With DFT-r2SCAN, we obtain for the (101) surface plane of tetragonal CaPbF4 [P4/mmm] a γ_surf of 0.33 J/m². With DFT-r2SCAN, we obtain for the (100) surface plane of cubic AgAsF6 [Fm-3m] a γ_surf of 0.11 J/m². With DFT-PBEsol, we obtain for the (010) surface plane of monoclinic Au7Ag5 [C2/m] (slab thickness = 4.3 Å) a γ_surf of 1.27 J/m². With DFT-r2SCAN, we obtain for the (001) surface plane of monoclinic Sr6Zn2N [P21/c] (terminated by a half layer of Zn, with Sr beneath) a γ_surf of 0.60 J/m². With DFT-r2SCAN, we obtain for the (110) surface plane of tetragonal Ti3InAl2 [P4/mmm] (slab thickness = 8.1 Å) a γ_surf of 1.65 J/m². With DFT-r2SCAN, we obtain for the (100) surface of CdZnS2 [Pna21] a γ_surf of 0.45 J/m². Calculations on the (0001) surface of AgNbO3 [R3c] with DFT-r2SCAN yield a γ_surf of 0.90 J/m². Calculations on the (001) surface plane of orthorhombic TaRh2 [Cmcm] (slab thickness = 7.8 Å) with DFT-r2SCAN yield a γ_surf of 2.70 J/m². With DFT-PBEsol, we obtain for the (017) surface plane of orthorhombic Ta2VB4 [Immm] a γ_surf of 3.40 J/m². With r2SCAN+rVV10, we obtain for the (010) surface plane of orthorhombic K2NaAlP2 [Ibam] (K-terminated, with P beneath) a γ_surf of 0.27 J/m². Calculations on the (111) surface of CsCdAuS2 [Cmme] (ending in half a plane of Au over Cs) with r2SCAN+rVV10 yield a γ_surf of 0.58 J/m². With DFT-PBEsol, we obtain for the (001) surface plane of tetragonal YZr2N3 [I4/mmm] (slab thickness = 7.0 Å) a γ_surf of 1.76 J/m². Calculations on the (110) surface plane of orthorhombic Sr4GaSb [Pmn21] with r2SCAN+rVV10 yield a γ_surf of 0.66 J/m². Calculations on the (101) surface of Sc2RhIr11Sn2B2 [P4mm] with DFT-r2SCAN yield a γ_surf of 2.26 J/m². With r2SCAN+U, we obtain for the (010) surface plane of monoclinic CaMnSi2O6 [C2/c] a γ_surf of 0.96 J/m². Calculations on the (010) surface plane of orthorhombic RuPdO4 [Cmmm] (slab thickness = 9.5 Å) with DFT-PBEsol yield a γ_surf of 0.98 J/m².